Formula & Space group & Case & Theory & Absolute Seebeck coefficient S(T = 600 K) at doping level N = 1e+18 cm⁻³ [μV/K] & Absolute Seebeck coefficient S(T = 600 K) at doping level N = 1e+19 cm⁻³ [μV/K] \\
\hline
MgHg3Se4 & I-42m & electrons & HSE06 + spin-orbit coupling & -261 & -106 \\